First-principles data

With r2SCAN+U, we obtain for Ba2CuWO6 [I4/mmm] a calculated Kane parameter Ep for the transition across the lowest direct bandgap of 0.00 eV, a calculated absorption onset offset E_onset − Eg of 0.15 eV, a birefringence at a wavelength of 589 nm of 0.454 and a RI at 589 nm of 2.60.